CSi11 (Pmm2, #25) by PET-OMAD-S (machine-learned potential) → lowest optical-branch frequency at the BZ center (negative for an imaginary mode) 98.32 cm-1, isotropically averaged linear thermal expansion coefficient (TEC) at 300 K 1.694 ×10⁻⁶ K⁻¹, mean Gruneisen parameter ⟨γ⟩ (300 K) 0.277, C_p at 300 K 233.4 J/(mol K), S(298.15 K) 232.0 J/(mol K)
amorphous Zr67Si33 oxide by r²SCAN+rVV10 (remark: a learned potential made the glass) → S_vib(300 K) 2.08 k_B per atom, phonon zero-point energy 80.0 meV atom⁻¹
Sc2CoSi2 (C2/m, #12) by r²SCAN → heat capacity at 50 K and constant volume 13.5 J/(mol K), heat capacity at 100 K and constant volume 52.5 J/(mol K), heat capacity at 200 K and constant volume 95.5 J/(mol K), heat capacity at 298 K and constant volume 109.5 J/(mol K), heat capacity at 600 K and constant volume 120.5 J/(mol K), heat capacity at 1000 K and constant volume 123.0 J/(mol K)
HfTa5Mo6 (Immm) by r²SCAN → ΔE_hull 36 meV atom⁻¹, crystal binding energy relative to isolated atoms 6.81 eV/atom, total DOS at the Fermi energy 0.84 per eV per atom, γ_band 23.6 mJ/(mol K²), density ρ 13.63 g/cm3, SOC-corrected formation energy -0.157 eV/atom